crystal & symmetry & theory & layer strain when freed [%] & layer spacing in the crystal [Å] & shortest contact between layers [Å] \\
\hline
In4(P2S6)3 & P21/c & r²SCAN+rVV10 & 0.0 & 6.54 & 3.72 \\